Computed values

Ir4CoCu4Al7 (Cmm2) was studied in MACE-MPA-0 (machine-learned potential), where its conventional cell volume equals 431.1 Å³, its number of atoms in the cell equals 32 and its volume per atom equals 13.47 Å³. CH2N4 (P1) was studied in rev-vdW-DF2, where its conventional cell volume (Z = 1) equals 71.59 Å³. Co1 Ge1 Ru1 Si1 (#4) was studied in PBE, where its conventional cell volume equals 104.2 Å³, its number of formula units Z equals 2 and its volume per atom equals 13.03 Å³. Within mBEEF, ZrNb2N3 (P4/nmm) is found to have a conventional cell volume of 132.7 Å³, a number of atoms in the cell of 12 and a volume per atom of 11.06 Å³. Within PBEsol, In2GaBBi2Sb2 (Pmm2) is found to have a conventional cell volume of 239.0 Å³ and a number of atoms in the cell of 8. Hf1 Se8 Si2 Zr1 (#119) was studied in MACE-MPA-0 (machine-learned potential), where its conventional cell volume equals 625.1 Å³, its number of atoms in the cell equals 24 and its volume per atom equals 26.05 Å³. Within PET-OMAD-S (machine-learned potential), Cd4 Hg1 S4 Se1 (#160) is found to have a conventional cell volume (hexagonal axes, 30 atoms) of 765.0 Å³. Ge1 Pb1 Si6 (#38) was studied in r2SCAN, where its conventional cell volume equals 359.4 Å³ and its number of atoms in the cell equals 16. L10 PdAu was studied in r2SCAN, where its conventional cell volume equals 32.32 Å³ and its number of atoms in the cell equals 2. Within HSE06, I3 In1 K1 (#146) is found to have a conventional cell volume (hexagonal axes, Z = 6) of 1375 Å³ and a volume per atom of 45.82 Å³. rock-salt RbH (Fm-3m) was studied in PBEsol, where its conventional cell volume equals 206.5 Å³, its number of atoms in the cell equals 8 and its volume per atom equals 25.81 Å³. Within SevenNet-0 (machine-learned potential), Ge2 Hf1 O8 Zr1 (#21) is found to have a conventional cell volume of 308.1 Å³ and a number of atoms in the cell of 24. Within r2SCAN, Cu3 Nb1 (#63) is found to have a conventional cell volume (Z = 4) of 209.3 Å³ and a volume per atom of 13.08 Å³. Within BEEF-vdW, H1 Li1 Pt1 (#123) is found to have a conventional cell volume of 31.22 Å³ and a number of atoms in the cell of 3. Cd3Se2Br2 (P-4m2) was studied in r2SCAN+D4, where its conventional cell volume (Z = 1) equals 215.0 Å³. Ti2GeSi3 (C2) was studied in PBEsol, where its conventional cell volume equals 171.1 Å³ and its number of formula units Z equals 2. Cs2 H1 K1 O8 Se2 (#12) was studied in HSE06, where its conventional cell volume (Z = 2) equals 537.0 Å³ and its volume per atom equals 19.18 Å³. Ir1 Ni1 Ru1 (#107) was studied in optB88-vdW, where its conventional cell volume (Z = 2) equals 79.29 Å³. Cs2 Hg1 O6 Se2 (#166) was studied in r2SCAN, where its conventional cell volume (hexagonal axes, Z = 3) equals 633.3 Å³. cubic BaFeO3 (Pm-3m) was studied in r2SCAN+U, where its conventional cell volume (Z = 1) equals 62.15 Å³. corundum-type In2O3 (R-3c) was studied in SevenNet-0 (machine-learned potential), where its conventional cell volume (hexagonal axes, 30 atoms) equals 398.6 Å³. Within SevenNet-0 (machine-learned potential), KNO3 (R3m) is found to have a conventional cell volume (hexagonal axes) of 245.7 Å³ and a number of formula units Z of 3. Within r2SCAN, Ba2 Cd3 Ge4 Mg1 (#21) is found to have a conventional cell volume (20 atoms) of 498.6 Å³ and a volume per atom of 24.93 Å³. Mg3 S3 Se1 Zn1 (#25) was studied in WC, where its conventional cell volume equals 182.6 Å³ and its number of formula units Z equals 1. Mo2 O8 Rb1 Sc1 (#164) was studied in r2SCAN+rVV10, where its conventional cell volume equals 214.8 Å³ and its number of atoms in the cell equals 12. PbCdTe2 (C2/m) was studied in PBE, where its conventional cell volume equals 506.8 Å³ and its number of formula units Z equals 4. Within PBEsol, Al7 Ti3 (#12) is found to have a conventional cell volume of 310.8 Å³ and a number of formula units Z of 2. C$_{2}$H$_{6}$Br$_{2}$SSe (#14) was studied in r2SCAN+D3(BJ)-ATM, where its conventional cell volume equals 727.1 Å³, its number of atoms in the cell equals 48 and its volume per atom equals 15.15 Å³. Within PBEsol, Se1 Sn3 Te2 (#15) is found to have a conventional cell volume (24 atoms) of 707.5 Å³. Within PBEsol, P2 Pt1 Si1 (#115) is found to have a conventional cell volume (Z = 1) of 72.29 Å³. Within EAM (force field), Ta1 Ti1 W2 (#44) is found to have a conventional cell volume (Z = 2) of 134.1 Å³. Within SevenNet-0+D3(BJ) (machine-learned potential), Cs2HfI6 (Fm-3m) is found to have a conventional cell volume (36 atoms) of 1551 Å³.